DFT results

compound & space group & functional & result \\
\hline
Sr2LaAl2NbO9 & P-3m1 & HSE & cell volume 171.6 Å³; number of atoms in the cell 15 \\
Ti4SnSi7 & P-1 & r²SCAN & unit-cell volume 361.7 Å³; number of formula units Z 2 \\
Au$_3$TaS$_3$Te & R3m, #160 & MACE-MPA-0 (machine-learned potential) & unit cell volume (hexagonal axes, 24 atoms) 651.9 Å³ \\
Sr$_2$Cu$_3$ & Cmcm, #63 & r²SCAN & volume of the unit cell (20 atoms) 492.8 Å³ \\
Pt & Fm$\bar{3}$m, #225 & LDA & cell volume 58.71 Å³; number of atoms in the cell 4 \\
Y2MnIr2 & Immm & r²SCAN & cell volume V (10 atoms) 202.9 Å³ \\
PbGeTi2O6 & P4/mmm & PET-OMAD-S (machine-learned potential) & cell volume (Z = 1) 116.8 Å³ \\
Zr$_2$TiIr$_2$In$_3$ & Amm2, #38 & GGA-PBEsol & unit cell volume (16 atoms) 302.4 Å³ \\
ordered VMo$_{0.75}$W$_{0.25}$ & Fmmm, #69 & HSE & cell volume (32 atoms) 456.5 Å³ \\
CsSc$_4$FeOsTe$_2$ & Cmmm, #65 & r²SCAN & cell volume (Z = 4) 1008 Å³ \\
PdNi7Ge4 & P-3m1 & r²SCAN & unit-cell volume 143.4 Å³; number of atoms in the cell 12 \\
In4Sb & P-3m1 & r²SCAN & volume of the conventional unit cell (Z = 1) 134.3 Å³ \\